Computed values

Cu1 Pd1 V2 (No. 123); HISS; D(E) averaged from about 0.4 eV below to about 0.4 eV above EF 0.540 states/eV per atom
Br8 Ir1 K1 Tl2 (No. 10); r²SCAN+rVV10; spectral extent of optical hyperbolicity 0.08 eV; mean imaginary dielectric constant ε₂ due to interband transitions at wavelengths of 800 to 2500 nm 1.9
Cs2K3OsO6 (C2/m); r2SCAN meta-GGA; largest spin magnetic moment in an atom-centered sphere 0.40 Bohr magnetons
Mo5Al2C3 (R-3m); PBEsol+DMFT; maximum long-time d-shell magnetic moment in the paramagnetic phase 0.163 Bohr magnetons; max. d-shell μ_inst 1.756 Bohr magnetons; quasiparticle mass enhancement 1.110
Ba2 Ir3 O12 Ru1 (No. 8); r2SCAN meta-GGA; occupation n_5p per Ba atom 5.9; occupied Ba 5p band centre relative to EF -12.46 eV; occupation n_4d per Ru atom 5.5; occupied Ru 4d band centre relative to EF -4.57 eV; occupation n_5d per Ir atom 6.3; occupied Ir 5d band centre relative to EF -4.24 eV
Fe3VO7 (R3m); r²SCAN+U; net spin moment 0.00 μB per atom
Ag1 Mg3 Pd4 (No. 166); r2SCAN meta-GGA; intraband plasma frequency 6.00 eV; Fermi velocity vF (rms) 7.42 ×10⁵ m/s; bulk resistivity × electron mean free path 11.3 ×10⁻¹⁶ Ω m²; ωp,min 5.99 eV; maximum plasma frequency 6.02 eV; resistivity–mean free path product along the best axis 11.3 ×10⁻¹⁶ Ω m²
Ba3 Na1 O20 Si6 Y3 (No. 40); r2SCAN meta-GGA; ΔE_hull 0.0 meV atom⁻¹; cohesive energy (E_coh) 6.51 eV per atom; mass density 4.12 g cm⁻³
As2 Pt1 (No. 15); DFT (PBEsol) (remark: doubtful); hole effective mass mh* harmonically averaged over directions 0.993 m₀
Ge2 S1 Se1 Sn2 Te2 (No. 6); HSE06 hybrid DFT; calculated VBM–CBM gap 0.81 eV
V3Rh/AlGaAs2 (110) stack; r2SCAN meta-GGA; interfacial energy per unit area (γ_int) 1.02 J/m^2
In5 S3 Sb3 (No. 25); HSE06 hybrid DFT; calculated VBM–CBM gap 0.44 eV